r2SCAN+rVV10 predicts that C15H7BBr4F2N2 in C2/c has an electron effective mass along b of 2.9 m_e, a me* at 6° from a of 7.5 m_e and an electron m* at 6° relative to the a–b plane normal of 10 m_e.

r2SCAN meta-GGA gives Ba4Hf3O10 in I4/mmm a conduction-band effective mass parallel to the ab plane of 0.54 m_e and a me* along c of 2.6 m_e.

r2SCAN meta-GGA gives AcScO3 in Imma an effective mass of electrons along the crystallographic a axis of 0.56 m_e, a me* along c of 0.93 m_e and an electron effective mass along b of 4.2 m_e.

r2SCAN+rVV10 predicts that RbTl2BrF2 in P2_1/m has an electron effective mass along b of 0.51 m_e, a me* (5° from [10−1]) of 0.86 m_e and a me* (3° from [101]) of 1.4 m_e.

r2SCAN meta-GGA predicts that GdPtSbO6 in P312 has a conduction-band effective mass parallel to the ab plane of 2.6 m_e and a me* along c of 3.6 m_e.

r2SCAN+rVV10 predicts that Ta2Mo2O11 in R-3m has a conduction-band effective mass parallel to the ab plane of 0.68 m_e and a me* along c of 1.9 m_e.

r2SCAN+U predicts that Na4Fe3AlO8 in P1 has an effective mass of electrons along the crystallographic a axis of 15 m_e.

r2SCAN+rVV10 gives AuAsS in Pca21 a me* along c of 0.25 m_e, an electron effective mass along b of 0.56 m_e and an effective mass of electrons along the crystallographic a axis of 0.64 m_e.

r2SCAN+rVV10 predicts that Rb2TbBiSe4 in P2/m has an electron effective mass along b of 0.19 m_e, a conduction-band effective mass 6° off the bc-plane normal of 0.46 m_e and an effective mass mn* for electrons 6° away from the c axis of 1.4 m_e.

r2SCAN meta-GGA gives Cu4(PO4)3 in P-1 a me* (15° from [1−10]) of 13 m_e and a me* (5° from [11−1]) of 23 m_e.

r2SCAN meta-GGA predicts that Bi2MoO6 in P4_2/mnm has a conduction-band effective mass parallel to the ab plane of 0.50 m_e and a me* along c of 1.6 m_e.

r2SCAN+rVV10 gives K2LiInP2 in Ibam an effective mass of electrons along the crystallographic a axis of 0.39 m_e, a me* along c of 0.48 m_e and an electron effective mass along b of 0.59 m_e.

r2SCAN meta-GGA predicts that AgMn2InS4 in I-42m has a conduction-band effective mass parallel to the ab plane of 0.34 m_e and a me* along c of 0.39 m_e.

r2SCAN+rVV10 predicts that Fr2TlTaO4 in Imm2 has an effective mass of electrons along the crystallographic a axis of 0.57 m_e, an electron effective mass along b of 0.82 m_e and a me* along c of 2.6 m_e.

r2SCAN+rVV10 predicts that K2PbNpSe4 in P2/m has an electron effective mass along b of 4.9 m_e.

r2SCAN+U predicts that BaCo(CO3)F2 in P6_3 has a conduction-band effective mass parallel to the ab plane of 6.0 m_e.

r2SCAN+rVV10 gives C8H20S2Si2 in P-1 a me* (11° from [11−1]) of 3.0 m_e, a me* (21° from [011]) of 3.9 m_e and a conduction-band effective mass 28° off the bc-plane normal of 7.3 m_e.

r2SCAN meta-GGA gives K7CaLu2B15O30 in R32 a conduction-band effective mass parallel to the ab plane of 0.65 m_e and a me* along c of 0.62 m_e.

r2SCAN+U predicts that Mg6ZnVO8 in P4/mmm has a conduction-band effective mass parallel to the ab plane of 0.40 m_e and a me* along c of 0.33 m_e.

r2SCAN+rVV10 gives In2Se2S in I4_1md a conduction-band effective mass parallel to the ab plane of 0.25 m_e and a me* along c of 0.28 m_e.

r2SCAN meta-GGA gives FeCr2Se4 in C2/m an electron effective mass along b of 5.3 m_e, a conduction-band effective mass 8° off the bc-plane normal of 18 m_e and an effective mass mn* for electrons 8° away from the c axis of 33 m_e.

r2SCAN meta-GGA gives SrZrSi2O7 in C2 an electron m* at 15° relative to the a–b plane normal of 2.5 m_e, a me* at 15° from a of 4.6 m_e and an electron effective mass along b of 6.3 m_e.

r2SCAN+rVV10 predicts that BiKrF7 in P21/c has an electron m* at 13° relative to the a–b plane normal of 2.5 m_e, a me* at 13° from a of 3.2 m_e and an electron effective mass along b of 5.8 m_e.

r2SCAN meta-GGA gives NaZn(CO3)(OH) in Pc a me* (30° from [10−1]) of 0.48 m_e, an electron effective mass along b of 0.54 m_e and a me* (20° from [101]) of 0.58 m_e.